DFT results

crystal & space group & case & method & remark & result & measured \\
\hline
Ca$_{2}$YTaO$_{6}$ & P2$_{1}$/c & - & DFT (r2SCAN) & - & formation energy -3.47 eV/atom & - \\
SnSi$_{2}$O$_{6}$ & C2 & Sb-on-Sn substitution (SbSn), 1 in 4 & DFT-PBEsol & doubtful & ΔE$_{sub}$ 1.60 eV & - \\
InBNP & P3m1 & -2.4% biaxial strain in the (0001) plane, other dimensions held & DFT-PBEsol & without LO-TO splitting & top zone-centre optical mode 959 cm⁻¹ & - \\
MgSnSeBr$_{2}$ & Cmcm & - & r2SCAN+rVV10 with independent particles and HSE06's gap, where absorption reaches 1 per μm & by direct transitions alone, 0.08 eV above the indirect gap & optical absorption edge taken at α = 1 μm⁻¹ 3.18 eV & - \\
Li$_{11}$Ta$_{3}$O$_{9}$F$_{4}$ & Cm & - & r2SCAN+rVV10 with independent particles and HSE06's gap, at long wavelengths & - & zero-frequency birefringence at the independent-particle level 0.305; static refractive index in the independent-particle approximation 1.99 & - \\
BaSrNI & R$\bar{3}$m & gap: HSE06 & the Bethe-Salpeter equation (on r2SCAN's bands) & - & E$_{b}$^BSE (lowest singlet exciton) 0.223 eV & - \\
Na$_{2}$Ca$_{3}$Sb$_{4}$ & P2$_{1}$/c & - & r2SCAN+rVV10 & - & ρ 4.00 g/cm^3; energy above the convex hull of competing phases 23 meV/atom; cohesive energy 3.12 eV/atom & - \\
K$_{2}$Cu$_{3}$O$_{6}$ & C2/m & - & DFT (r2SCAN) & - & net spin moment 0.09 μB per atom & - \\
Ag2HgI4 & Pmn21 & - & DFT (r2SCAN) & - & ρ 5.70 g/cm^3; cohesive energy 1.91 eV/atom & Ag2HgI4 (I-4): density = 6.1 g/cm³ (298 K) \\
Mg$_{7}$Zn & P$\bar{6}$m2 & - & MACE-MPA-0 (machine-learned potential) & - & formation energy 0.00 eV/atom & - \\
NbSe$_{2}$ & R$\bar{3}$m & two-dimensional crystal, 3 layers & PBE+D3(BJ) & - & cleavage energy E$_{cl}$ 0.58 J m⁻² & - \\
GaAlN$_{2}$ & P3m1 & - & DFT-PBEsol & - & theoretical smallest direct gap 2.634 eV & - \\
K$_{2}$Ca$_{2}$CuO$_{2}$(CO$_{3}$)$_{2}$ & Cmce & - & r2SCAN linear response, Monte Carlo & - & antiferromagnetic ordering temperature T_N from linear-response exchange parameters 212 K & - \\
alpha-SnO & P4/nmm & two-dimensional crystal, 5 layers & PBE+D3 & - & cleavage energy E$_{cl}$ 0.43 J m⁻² & - \\
MgCdS2 & P3m1 & - & DFT-PBEsol & - & theoretical VBM–CBM gap 1.90 eV & - \\
Na4Fe5O10 & C2/m & - & r2SCAN+U & - & ρ 4.19 g/cm^3; energy above the convex hull of competing phases 27 meV/atom & - \\